Computed values

Compound, Space group, Case, Theory, Remark, Result
AgCu2AsTe4, I-42m, -, DFT-HSE06, -, enthalpy of formation -0.12 eV atom⁻¹
Sr6Se5, C2/m, positive charge carriers (holes), r²SCAN + spin-orbit coupling, "The undoped crystal's own electrons and holes change the coefficient by 10 μV/K or more up to 10¹⁸ per cm³ at 300 K, up to 10²⁰ at 600 K and up to 10²⁰ at 900 K, and the second set's often at heavier doping and lower temperature too. Those values, of which some even have their sign reversed, hang on the gap, and on giving electrons and holes the same relaxation time. r2SCAN usually makes a gap too narrow. HSE06 gives these bands a gap of 0.71 eV", largest ratio of power factor to scattering time at room temperature 14 ×10¹⁰ W/(m K² s); largest ratio of power factor to scattering time at 600 K 15 ×10¹⁰ W/(m K² s); largest ratio of power factor to scattering time at 900 K 13 ×10¹⁰ W/(m K² s)
Cd3Zn3Se5Te, P3m1, -, DFT-r2SCAN, -, median photon energy of the optical transitions 5.284 eV
Ni-struvite (NH4NiPO4·6H2O), -, -, r²SCAN+U+rVV10, -, m(Ni) 1.74 μ_B
MoF2Cl2, P2/c, at 4.5 GPa, evGW@r²SCAN, -, calculated bandgap energy 3.04 eV
In3NbS4, I-43m, -, DFT-r2SCAN, -, "average high-frequency dielectric constant 8.222; n_avg (long-wavelength limit, mean over directions) 2.868; double refraction (ne − no) 0.000"
YNiIn, P-62m, -, DFT-r2SCAN, -, "optical dielectric constant (real part, 633 nm) 2.5; imaginary part of the dielectric function at 633 nm 18"
MgSb2O6(100)/Ge(100) heterojunction, -, -, r²SCAN+rVV10 with HSE06 band edges, -, VBM of the film relative to the substrate -2.60 eV; CBM of the film relative to the substrate -0.00138 eV